DFT results

| Formula | Symmetry | Case | Method | Remark | Result |
|---|---|---|---|---|---|
| LiSnBr3 | P21/m | +3.38% shear strain between [100] and [010] | r²SCAN+D3(BJ)-ATM | without LO-TO splitting | top zone-centre optical mode 345 cm⁻¹ |
| La₆MgFe₂ | Immm | - | DFT-r2SCAN | - | Fe–Fe nearest-neighbor distance 2.31 angstrom; shortest La–Fe distance 2.98 angstrom; shortest La–Mg distance 3.27 angstrom |
| TlNiInBr6 | P312 | - | r²SCAN+U+rVV10 | - | Tl 6s PDOS per atom integrated over occupied states 2.0; occupied Tl 6s band centre relative to the VBM -3.39 eV; Tl 6p PDOS per atom integrated over occupied states 0.8; Ni 3d PDOS per atom integrated over occupied states 8.3; occupied Ni 3d band centre relative to the VBM -3.68 eV; In 5s PDOS per atom integrated over occupied states 0.9 |
| Tl₄Ce₃NpS₈ | R3̄m | - | r²SCAN+rVV10 | - | spin splitting between the valence band edges 0.43 eV; fully spin-polarised energy range at the bottom of the conduction band 0.23 eV |
| AlTiS₃ | C2/m | - | r²SCAN+rVV10 | - | largest atomic magnetic moment 0.59 μ_B; net magnetization 0.00 T; absolute DOS spin polarization at EF 0.00 % |
| CaAgP | Pnma | - | DFT-r2SCAN | - | energy above the convex hull 12 meV/atom; energy of cohesion 3.64 eV atom⁻¹; crystallographic density Dx 4.96 g/cm^3 |
| ZrVSe4 | P21 | (001) surface, 13.1 Å film | HSEsol | - | total magnetic moment per atom 0.2 Bohr magnetons per atom |
| Na₂GaVF₈ | Cmmm | - | r²SCAN+U shifted to the HSE06 gap | - | na(589 nm) 1.47; refractive index n along [010] at λ = 589 nm 1.40; refractive index nc at 589 nm 1.45 |